r2SCAN gives Au2 Cu1 Mn1 [I4/mmm] an E_hull of 34 meV atom⁻¹, a cohesive energy of the solid of 3.68 eV per atom, a density of states at the Fermi energy of 0.31 per eV per atom, a bare electronic specific heat coefficient γ of 2.96 mJ/(mol K²), a calculated density of 13.73 g/cc and an energy of formation including the spin-orbit interaction of -0.205 eV per atom.

r2SCAN predicts that Ca1 Ge1 Rh1 [P4/nmm] has an E_hull of 13 meV atom⁻¹, a cohesive energy of the solid of 4.62 eV per atom, a density of states at the Fermi energy of 0.48 per eV per atom, a bare electronic specific heat coefficient γ of 3.42 mJ/(mol K²) and a calculated density of 5.91 g/cc.

r2SCAN gives KHg2F8 [P-1] an E_hull of 7 meV atom⁻¹, a cohesive energy of the solid of 2.34 eV per atom, a density of states at the Fermi energy of 0.35 per eV per atom, a bare electronic specific heat coefficient γ of 9.0 mJ/(mol K²), a calculated density of 5.93 g/cc and an energy of formation including the spin-orbit interaction of -1.554 eV per atom.

r2SCAN predicts that Al2 Pd9 Y1 [P4/mmm] has an E_hull of 42 meV atom⁻¹, a cohesive energy of the solid of 4.70 eV per atom, a density of states at the Fermi energy of 0.63 per eV per atom, a bare electronic specific heat coefficient γ of 17.8 mJ/(mol K²) and a calculated density of 9.88 g/cc.